Task: estimate the r²SCAN result for HfZr5In4 [P4/mmm, tetragonal].
Answer: permittivity at 633 nm (ε1) 1.2 and permittivity at 633 nm (ε2) 18